{"compound": "rhombohedral magnesium hafnate", "space_group": "R3c", "method": "DFT (r2SCAN)", "volumetric mass density [g/cm³]": 7.33, "atomisation energy per atom [eV atom⁻¹]": 6.76}
{"compound": "amorphous Al75Si25 oxynitride with 50% N", "method": "r2SCAN+rVV10", "remark": "a learned potential made the glass", "specific mass [g/cm³]": 3.11}
{"compound": "NbAuAl", "space_group": "P-6m2", "method": "DFT (r2SCAN)", "volumetric mass density [g/cm³]": 10.40, "average nearest-neighbor distance [Å]": 2.672, "unit cell dimension a [Å]": 4.386, "unit-cell parameter c [Å]": 3.037, "closest interatomic contact involving gold [Å]": 2.532}
{"compound": "orthorhombic CaIn2MgO5", "space_group": "Cmcm", "method": "DFT (r2SCAN)", "volumetric mass density [g/cm³]": 5.74, "atomisation energy per atom [eV atom⁻¹]": 4.92}
{"compound": "monoclinic GeIn2Se4Sn", "space_group": "P2/m", "method": "DFT (r2SCAN)", "volumetric mass density [g/cm³]": 6.127, "average nearest-neighbor distance [Å]": 2.884, "unit cell dimension a [Å]": 7.152, "unit-cell edge length b [Å]": 4.132, "unit-cell parameter c [Å]": 7.154, "cell angle beta (conventional cell) [°]": 109.2}
{"compound": "tetragonal Ba8Ca", "space_group": "I4/mmm", "method": "DFT (r2SCAN)", "volumetric mass density [g/cm³]": 3.28}
{"compound": "amorphous Hf0.49Al0.29Zr0.22O0.833N0.681", "method": "r2SCAN+rVV10", "remark": "a learned potential made the glass", "specific mass [g/cm³]": 7.34}
{"compound": "trigonal Bi2Ge2S5", "space_group": "P3m1", "system": "P3m1 configuration, 21% heteroatomic pairs", "method": "r2SCAN+rVV10", "volumetric mass density [g/cm³]": 5.885, "average nearest-neighbor distance [Å]": 2.675, "unit cell dimension a [Å]": 3.850, "unit-cell parameter c [Å]": 31.80}
{"compound": "hexagonal lanthanum", "space_group": "P63/m", "method": "DFT (PBEsol)", "volumetric mass density [g/cm³]": 6.692, "average nearest-neighbor distance [Å]": 3.641, "unit cell dimension a [Å]": 7.330, "unit-cell parameter c [Å]": 5.926, "mean radius of the first coordination shell around the lanthanum site [Å]": 3.641, "experimental value": "La (P63/mmc): density = 6.145 g/cm³ (at STP)"}
{"compound": "Lu2O2S", "space_group": "P-3m1", "method": "DFT (r2SCAN)", "volumetric mass density [g/cm³]": 8.87, "energy above the convex hull of competing phases [meV/atom]": -96, "atomisation energy per atom [eV atom⁻¹]": 6.87, "experimental value": "density = 8.9 g/cm³"}
{"compound": "tetragonal OSc2Tl2Y2", "space_group": "I4/mmm", "method": "r2SCAN+rVV10", "volumetric mass density [g/cm³]": 7.47, "energy above the convex hull of competing phases [meV/atom]": -52, "atomisation energy per atom [eV atom⁻¹]": 4.88, "electronic DOS g(EF) [per eV per atom]": 0.16}
{"compound": "CaPdF4", "space_group": "I4/mcm", "method": "r2SCAN+rVV10", "volumetric mass density [g/cm³]": 4.66, "energy above the convex hull of competing phases [meV/atom]": 13, "atomisation energy per atom [eV atom⁻¹]": 4.55, "experimental value": "density = 4.59 g/cm³ (KBrF4 type, pycnometry)"}
{"compound": "orthorhombic Ba3Bi2SSr", "space_group": "Immm", "method": "hybrid DFT (HSE06)", "volumetric mass density [g/cm³]": 5.296, "average nearest-neighbor distance [Å]": 3.147, "unit cell dimension a [Å]": 5.592, "unit-cell edge length b [Å]": 5.779, "unit-cell parameter c [Å]": 18.43, "average distance between Sr and its 2 nearest neighbours [Å]": 2.796}
{"compound": "orthorhombic MnPd2", "space_group": "Pnma", "method": "DFT (r2SCAN)", "volumetric mass density [g/cm³]": 9.96, "energy above the convex hull of competing phases [meV/atom]": -13, "atomisation energy per atom [eV atom⁻¹]": 4.26, "electronic DOS g(EF) [per eV per atom]": 0.20}
{"compound": "trigonal Ge2In", "space_group": "P-3", "method": "DFT (r2SCAN)", "volumetric mass density [g/cm³]": 5.68, "atomisation energy per atom [eV atom⁻¹]": 3.36, "electronic DOS g(EF) [per eV per atom]": 0.23}
{"compound": "monoclinic O12Rb2Sb2UW", "space_group": "C2/m", "method": "DFT (r2SCAN)", "volumetric mass density [g/cm³]": 5.89, "energy above the convex hull of competing phases [meV/atom]": 7, "atomisation energy per atom [eV atom⁻¹]": 5.27}
{"compound": "cubic Ni4SnZr", "space_group": "F-43m", "method": "DFT (r2SCAN)", "volumetric mass density [g/cm³]": 9.11, "energy above the convex hull of competing phases [meV/atom]": 29, "atomisation energy per atom [eV atom⁻¹]": 4.95, "electronic DOS g(EF) [per eV per atom]": 0.83}
{"compound": "ζ-C3Ta4", "space_group": "R-3m", "method": "DFT (r2SCAN)", "volumetric mass density [g/cm³]": 14.69, "energy above the convex hull of competing phases [meV/atom]": -3, "atomisation energy per atom [eV atom⁻¹]": 8.48, "electronic DOS g(EF) [per eV per atom]": 0.20}
{"compound": "PbGe2O6", "space_group": "Pbcn", "method": "DFT (r2SCAN)", "volumetric mass density [g/cm³]": 7.88, "energy above the convex hull of competing phases [meV/atom]": 45, "atomisation energy per atom [eV atom⁻¹]": 4.57}
{"compound": "orthorhombic ruthenium tetraboride", "space_group": "Pnnm", "method": "r2SCAN+rVV10", "volumetric mass density [g/cm³]": 5.86, "energy above the convex hull of competing phases [meV/atom]": 174, "atomisation energy per atom [eV atom⁻¹]": 6.39, "electronic DOS g(EF) [per eV per atom]": 0.20}
{"compound": "rhombohedral CaO2V", "space_group": "R-3m", "method": "r2SCAN+U", "volumetric mass density [g/cm³]": 4.40, "energy above the convex hull of competing phases [meV/atom]": 26}
{"compound": "amorphous 82Al2O3-18Y2O3 (mol%)", "method": "r2SCAN+rVV10", "remark": "a learned potential made the glass", "specific mass [g/cm³]": 3.59}
{"compound": "La2MgMoO6", "space_group": "P21/c", "method": "DFT (r2SCAN)", "volumetric mass density [g/cm³]": 6.48, "energy above the convex hull of competing phases [meV/atom]": 22, "atomisation energy per atom [eV atom⁻¹]": 6.34}
{"compound": "SrGaTeO6", "space_group": "P-31c", "method": "DFT (r2SCAN)", "volumetric mass density [g/cm³]": 5.07}